First-principles data

PET-OMAD-S+D3(BJ) (machine-learned potential) predicts that a Cd$_5$S$_3$Se$_2$(100) slab in Imm2 (8.4 Å thin film) has a surface energy of 0.6 J m-2.
DFT-r2SCAN predicts that a MgScAlO$_4$(11$\bar{2}$0) slab in R3m has a surface energy of 1.4 J m-2.
DFT-r2SCAN gives a Zr$_3$Ag$_4$(001) slab in I4/mmm a surface energy of 1.4 J m-2.
DFT-r2SCAN predicts that an Ag$_2$SiS$_3$(010) slab in Cc (outermost layer S, subsurface SiS) has a surface energy of 0.4 J m-2.
r2SCAN+rVV10 predicts that a BeCO$_3$(01$\bar{1}$2) slab in R$\bar{3}$ has a surface energy of 0.6 J m-2.
r2SCAN+rVV10 predicts that an Ag$_3$Sb$_4$Te$_8$(01$\bar{1}$2) slab in R$\bar{3}$m has a surface energy of 0.4 J m-2.
DFT-r2SCAN gives a LiTaN$_2$(111) slab in I$\bar{4}$2d a surface energy of 1.9 J m-2.
DFT (LDA) predicts that a CdZn$_4$S$_3$Te$_2$(010) slab in Imm2 (8.1 Å thin film) (remark: doubtful: it includes the strain energy of another functional's geometry) has a surface energy of 0.5 J m-2.
DFT-r2SCAN predicts that a La$_2$Ru(110) slab in Pnma has a surface energy of 0.8 J m-2.
r2SCAN+U gives a MnVSbO$_6$(010) slab in Pbcn (outermost layer 2 O, subsurface Mn) a surface energy of 0.7 J m-2.
DFT-r2SCAN predicts that a Sc$_3$AlN$_2$(0001) slab in P6$_3$/mmc has a surface energy of 1.8 J m-2.
DFT-r2SCAN gives a CaCO$_3$(221) slab in C222$_1$ (remark: may be polar) a surface energy of 0.3 J m-2. Measurements on CaCO3 (R-3c) find a surface energy of 0.23 J/m² (single crystal, solid-vapour).